Computed values

Q: What does r²SCAN give for Cu2HgIn2S5 in Cm, #8?
A: The volume of the conventional unit cell is 442.6 Å³ and the number of atoms in the cell is 20.

Q: What does r²SCAN give for La4FeAu in C2/c, #15?
A: The volume of the conventional unit cell (Z = 4) is 716.4 Å³.

Q: What does SCAN give for Na3ScF6 in Fm-3m?
A: The volume of the conventional unit cell (40 atoms) is 562.8 Å³.

Q: What does PBEsol give for Y16Hf15AsO56 in R-3m, #166?
A: The volume of the conventional unit cell (hexagonal axes) is 3363 Å³ and the number of formula units Z is 3.

Task: estimate the PBEsol result for RhPtAl2 in P4/mmm, #123.
Answer: volume of the conventional unit cell (4 atoms) 54.95 Å³

Q: What does r²SCAN give for scheelite-type CaSeO4?
A: The volume of the conventional unit cell (Z = 4) is 297.1 Å³.

Task: estimate the HSE06 result for BaCaS2 in R-3m.
Answer: volume of the conventional unit cell (hexagonal axes) 333.3 Å³ and number of atoms in the cell 12

Q: What does r2SCAN+U give for CeCm3(PO4)4 in Cm, #8?
A: The volume of the conventional unit cell is 627.8 Å³ and the number of atoms in the cell is 48.

Task: estimate the r²SCAN result for NbRh2Sn in I4/mmm, #139.
Answer: volume of the conventional unit cell 128.9 Å³, number of formula units Z 2 and volume per atom 16.11 Å³

Task: estimate the vdW-DF-cx result for InGaAlP3 in P3m1.
Answer: volume of the conventional unit cell 132.5 Å³ and number of atoms in the cell 6

Q: What does MACE-MPA-0 (machine-learned potential) give for A15 Zr3Au?
A: The volume of the conventional unit cell is 164.9 Å³ and the number of atoms in the cell is 8.

Q: What does rigid-ion Morse (force field) give for TiSi3O8 in P3?
A: The volume of the conventional unit cell is 215.0 Å³, the number of formula units Z is 1 and the volume per atom is 17.92 Å³.